DFT results

When Mg<sub>14</sub>NiCoO<sub>16</sub> (Pmmm) (at T = 600 K) is calculated with r2SCAN+U, the frequency below which heat is carried (50%) is 99 cm-1 and the frequency below which heat is carried (90%) is 346 cm-1.
We ran DFT-r2SCAN on Cr3Ge (Pm-3n) (at 300 K) and found that its frequency below which heat is carried (50%) is 136 cm-1 and its frequency below which heat is carried (90%) is 235 cm-1.
We ran DFT-r2SCAN on Mg<sub>3</sub>Ta<sub>6</sub>O<sub>11</sub> (P-3m1) (at T = 600 K) and found that its frequency below which heat is carried (50%) is 57 cm-1 and its frequency below which heat is carried (90%) is 138 cm-1.
We ran DFT-r2SCAN on AlCrSe3 (Pnma) (at 600 K) and found that its frequency below which heat is carried (50%) is 46 cm-1 and its frequency below which heat is carried (90%) is 97 cm-1.
When Co<sub>2</sub>FeGa (Fm-3m) (at T = 600 K) is calculated with DFT-r2SCAN, the frequency below which heat is carried (50%) is 154 cm-1 and the frequency below which heat is carried (90%) is 242 cm-1.
We ran r2SCAN+U on CoMnSeO<sub>6</sub> (C2/c) (at T = 300 K) and found that its frequency below which heat is carried (50%) is 103 cm-1 and its frequency below which heat is carried (90%) is 231 cm-1.
When MnTi(BO3)2 (R-3) (at 600 K) is calculated with r2SCAN+U, the frequency below which heat is carried (50%) is 105 cm-1 and the frequency below which heat is carried (90%) is 301 cm-1.
When CaMnF<sub>6</sub> (R-3) (at T = 300 K) is calculated with r2SCAN+U, the frequency below which heat is carried (50%) is 38 cm-1 and the frequency below which heat is carried (90%) is 278 cm-1.
When SrLaAgSe<sub>3</sub> (Pnma) (at T = 300 K) is calculated with r2SCAN+rVV10, the frequency below which heat is carried (50%) is 32 cm-1 and the frequency below which heat is carried (90%) is 96 cm-1.
When Ca<sub>2</sub>SnI<sub>6</sub> (P-31m) (at T = 300 K) is calculated with r2SCAN+rVV10, the frequency below which heat is carried (50%) is 28 cm-1 and the frequency below which heat is carried (90%) is 57 cm-1.
We ran DFT-r2SCAN on chalcopyrite BeSnN<sub>2</sub> (at T = 600 K) and found that its frequency below which heat is carried (50%) is 89 cm-1 and its frequency below which heat is carried (90%) is 199 cm-1.
When CaBiSbO<sub>6</sub> (P-31c) (at T = 300 K) is calculated with DFT-r2SCAN, the frequency below which heat is carried (50%) is 60 cm-1 and the frequency below which heat is carried (90%) is 178 cm-1.
When Al<sub>2</sub>CS (I-42d) (at T = 300 K) is calculated with DFT-r2SCAN, the frequency below which heat is carried (50%) is 131 cm-1 and the frequency below which heat is carried (90%) is 268 cm-1.
When B2 PdCu (at T = 300 K) is calculated with DFT-r2SCAN, the frequency below which heat is carried (50%) is 79 cm-1 and the frequency below which heat is carried (90%) is 179 cm-1.
We ran DFT-r2SCAN on double perovskite La<sub>2</sub>ZnPtO<sub>6</sub> (at T = 600 K) and found that its frequency below which heat is carried (50%) is 56 cm-1 and its frequency below which heat is carried (90%) is 163 cm-1.
We ran DFT-r2SCAN on beta-Cu<sub>2</sub>V<sub>2</sub>O<sub>7</sub> (C2/c) (at T = 300 K) and found that its frequency below which heat is carried (50%) is 62 cm-1.
We ran r2SCAN+U on HfVO<sub>4</sub> (C2/m) (at T = 600 K) and found that its frequency below which heat is carried (50%) is 57 cm-1 and its frequency below which heat is carried (90%) is 312 cm-1.
When Ni<sub>2</sub>Si (Pnma) (at T = 300 K) is calculated with DFT-r2SCAN, the frequency below which heat is carried (50%) is 83 cm-1 and the frequency below which heat is carried (90%) is 193 cm-1.
When La<sub>3</sub>BeVS<sub>7</sub> (P6<sub>3</sub>) (at T = 600 K) is calculated with DFT-r2SCAN, the frequency below which heat is carried (50%) is 40 cm-1 and the frequency below which heat is carried (90%) is 152 cm-1.
When Zn<sub>2</sub>PtO<sub>4</sub> (Imma) (at T = 600 K) is calculated with DFT-r2SCAN, the frequency below which heat is carried (50%) is 54 cm-1 and the frequency below which heat is carried (90%) is 160 cm-1.
We ran DFT-r2SCAN on HfF<sub>4</sub> (P2<sub>1</sub>/c) (at T = 300 K) and found that its frequency below which heat is carried (50%) is 59 cm-1 and its frequency below which heat is carried (90%) is 159 cm-1.
When Fe3B7O13Cl (R3c) (at 600 K) is calculated with r2SCAN+U, the frequency below which heat is carried (50%) is 74 cm-1 and the frequency below which heat is carried (90%) is 304 cm-1.
When Mg<sub>2</sub>GeSiN<sub>4</sub> (Pmn2<sub>1</sub>) (at T = 600 K) is calculated with DFT-r2SCAN, the frequency below which heat is carried (50%) is 100 cm-1 and the frequency below which heat is carried (90%) is 255 cm-1.
When MgZn2TeO6 (C2/c) (at 600 K) is calculated with DFT-r2SCAN, the frequency below which heat is carried (50%) is 50 cm-1 and the frequency below which heat is carried (90%) is 185 cm-1.
When Zn3As2O6 (P21/c) (at 300 K) is calculated with DFT-r2SCAN, the frequency below which heat is carried (50%) is 35 cm-1 and the frequency below which heat is carried (90%) is 93 cm-1.
We ran DFT-r2SCAN on Ga<sub>3</sub>PSe<sub>3</sub> (Pmn2<sub>1</sub>) (at T = 600 K) and found that its frequency below which heat is carried (50%) is 45 cm-1 and its frequency below which heat is carried (90%) is 103 cm-1.
When AgCr2S4 (Fd-3m) (at 300 K) is calculated with DFT-r2SCAN, the frequency below which heat is carried (50%) is 39 cm-1 and the frequency below which heat is carried (90%) is 143 cm-1.
When SnVO(PO<sub>4</sub>) (P-1) (at T = 300 K) is calculated with r2SCAN+U, the frequency below which heat is carried (50%) is 52 cm-1 and the frequency below which heat is carried (90%) is 345 cm-1.
When ZnBe<sub>3</sub>Se<sub>4</sub> (P-43m) (at T = 300 K) is calculated with DFT-r2SCAN, the frequency below which heat is carried (50%) is 58 cm-1 and the frequency below which heat is carried (90%) is 152 cm-1.
We ran DFT-r2SCAN on In<sub>2</sub>AlN<sub>3</sub> (Cmc2<sub>1</sub>) (at T = 300 K) and found that its frequency below which heat is carried (50%) is 62 cm-1 and its frequency below which heat is carried (90%) is 120 cm-1.
When MnTiO<sub>4</sub> (P2<sub>1</sub>/c) (at T = 300 K) is calculated with r2SCAN+U, the frequency below which heat is carried (50%) is 113 cm-1 and the frequency below which heat is carried (90%) is 285 cm-1.
We ran DFT-r2SCAN on MgAs2 (I4122) (at 600 K) and found that its frequency below which heat is carried (50%) is 43 cm-1 and its frequency below which heat is carried (90%) is 123 cm-1.